DFT results

We ran MACE-MPA-0+D3(BJ) (machine-learned potential) on O10Ta3V in Pm, no. 6 and found that its unit cell volume is 191.1 Å³ and its number of formula units Z is 1.
When MoN2Ta3 in P3m1, no. 156 is calculated with PET-OMAD-S (machine-learned potential), the volume of the conventional unit cell is 76.98 Å³, the number of atoms in the cell is 6 and the volume per atom is 12.83 Å³.
When ordered Cu2ZnSiTe3.5Se0.5 in P1, no. 1 is calculated with HSE06 hybrid DFT, the unit cell volume (16 atoms) is 419.1 Å³.
When C2VZr in P6_3/mmc, no. 194 is calculated with BLYP, the volume of the conventional unit cell (Z = 2) is 90.58 Å³.
When CdMgSe2 in P3m1, no. 156 is calculated with SevenNet-l3i5 (machine-learned potential), the cell volume V is 113.9 Å³ and the number of formula units Z is 1.
When PdAl2 in Fm-3m is calculated with HSE12s, the unit cell volume (Z = 4) is 205.0 Å³.
When Se4Sn2Sr in Fdd2, no. 43 is calculated with MS2 (remark: it relaxed far from the starting structure), the unit cell volume (Z = 32) is 6767 Å³.
When Al3B3N5P in P-6m2 is calculated with rev-vdW-DF2, the unit cell volume is 160.6 Å³ and the number of atoms in the cell is 12.
We ran DFT (PBEsol) on wurtzite AlN and found that its cell volume (Z = 2) is 41.84 Å³ and its volume per atom is 10.46 Å³.
We ran HSE06 hybrid DFT on CrF6Pt in P-1, no. 2 and found that its unit cell volume is 102.7 Å³ and its number of formula units Z is 1.
When BeCl4Mn in I-4, no. 82 is calculated with r2SCAN+U, the cell volume (Z = 2) is 299.9 Å³.
We ran r2SCAN meta-GGA on Ga3Mn5 in Cmmm, no. 65 and found that its cell volume (Z = 2) is 226.6 Å³ and its volume per atom is 14.16 Å³.
When As2S2Se in P2_1/c, no. 14 is calculated with r2SCAN+rVV10, the volume of the unit cell (20 atoms) is 486.0 Å³ and the volume per atom is 24.30 Å³.
When Pt2RhSi in C2/m, no. 12 is calculated with r2SCAN meta-GGA, the volume of the unit cell (16 atoms) is 228.8 Å³ and the volume per atom is 14.30 Å³.
We ran r2SCAN+rVV10 on In4P4SZn in R3m, no. 160 and found that its unit cell volume (hexagonal axes) is 732.9 Å³ and its number of atoms in the cell is 30.
When Er6BeS5 in C2/m is calculated with r2SCAN meta-GGA, the cell volume V is 493.9 Å³ and the number of atoms in the cell is 24.
When CdTe2Zn in R3m, no. 160 is calculated with r2SCAN meta-GGA, the unit cell volume (hexagonal axes) is 382.6 Å³ and the number of formula units Z is 3.
We ran DFT (PBEsol) on PbPtTe in P2_13, no. 198 and found that its conventional cell volume (12 atoms) is 289.6 Å³ and its volume per atom is 24.13 Å³.
When chalcopyrite BeGeN2 is calculated with AM05, the cell volume is 149.4 Å³ and the number of atoms in the cell is 16.
We ran SevenNet-l3i5 (machine-learned potential) on AlNbO4 in Cmmm and found that its unit cell volume (Z = 2) is 128.1 Å³.
We ran PET-OMat-S (machine-learned potential) on Nb6NiPt in Pm-3, no. 200 and found that its conventional cell volume (8 atoms) is 136.7 Å³ and its volume per atom is 17.09 Å³.
When LiLaNI in R3m is calculated with r2SCAN meta-GGA, the unit cell volume (hexagonal axes) is 286.8 Å³ and the number of formula units Z is 3.
We ran PET-OMAD-S (machine-learned potential) on InNb3 in Pm-3n, no. 223 and found that its cell volume (Z = 2) is 145.8 Å³.
We ran PET-OMAD-S (machine-learned potential) on Zr4AlSn in P-6m2 and found that its volume of the unit cell is 124.3 Å³ and its number of formula units Z is 1.
When SSeZn2 in Cm, no. 8 is calculated with DFT (PBEsol), the unit cell volume is 332.7 Å³ and the number of formula units Z is 4.
When K2O6TcW in P4/mmm, no. 123 is calculated with HSE06 hybrid DFT, the unit-cell volume is 120.2 Å³ and the number of atoms in the cell is 10.
We ran HSE06 hybrid DFT on Al2IrMg4Pt in P-6m2, no. 187 and found that its conventional cell volume (8 atoms) is 140.1 Å³ and its volume per atom is 17.52 Å³.
When PtRh2YZr2 in I4/mmm, no. 139 is calculated with HSE06 hybrid DFT, the volume of the conventional unit cell (Z = 4) is 455.3 Å³ and the volume per atom is 18.97 Å³.
When Na2NiO2 in Immm, no. 71 is calculated with r2SCAN+rVV10, the volume of the conventional unit cell (10 atoms) is 119.9 Å³ and the volume per atom is 11.99 Å³.
When chalcopyrite As2CdSi is calculated with r2SCAN+rVV10, the unit cell volume is 378.7 Å³, the number of formula units Z is 4 and the volume per atom is 23.67 Å³.
We ran SevenNet-l3i5 (machine-learned potential) on TiIrO4 in P21/c and found that its cell volume (12 atoms) is 131.1 Å³ and its volume per atom is 10.92 Å³.
We ran r2SCAN meta-GGA on Pd2Sb in Fm-3m, no. 225 and found that its cell volume (Z = 4) is 233.9 Å³.